formula & space group & theory & PBE orbital magnetic moment of the most magnetic atom [μB] \\
\hline
L10 FeNi & P4/mmm & PBE with spin-orbit coupling in second variation & 0.055 \\